VMn2As (Fm-3m) by GGA-PBEsol → unit cell volume (Z = 4) 180.9 Å³
theta-alumina by r²SCAN → unit cell volume (20 atoms) 187.0 Å³, volume per atom 9.352 Å³
LiBaAs (P63/mmc) by r²SCAN+rVV10 → unit cell volume 161.8 Å³, number of formula units Z 2
GaGeMo (Fdd2, no. 43) by r²SCAN → cell volume V (Z = 8) 361.2 Å³
Ag2CdSiTe4 (Aem2, no. 39) by GGA-PBEsol (remark: doubtful: it relaxed to a cell whose proportions differ from the given one's by over 8%) → volume of the unit cell 983.6 Å³, number of atoms in the cell 32
Zn4SeTe3 (P-4m2) by MACE-MPA-0 (machine-learned potential) → unit cell volume 226.3 Å³, number of formula units Z 1
PbZrF6 (lead hexafluorozirconate) (Fm-3m, no. 225) by HSE → unit cell volume 719.5 Å³, number of formula units Z 4
CoPd3S (R-3c, no. 167) by GGA-PBEsol → cell volume (hexagonal axes) 400.2 Å³, number of formula units Z 6
MgRhPdZn (F-43m) by GGA-PBEsol → conventional cell volume 224.8 Å³, number of atoms in the cell 16, volume per atom 14.05 Å³
NiPtSn2Th2 (P-4m2, no. 115) by r²SCAN+rVV10 → unit cell volume 147.5 Å³, number of atoms in the cell 6
Al2As3In2Sb (Cmmm, no. 65) by rMS-RPBEl → unit cell volume 354.3 Å³, number of atoms in the cell 16, volume per atom 22.15 Å³
PdAg5 (Cmmm) by r²SCAN → cell volume V (12 atoms) 202.4 Å³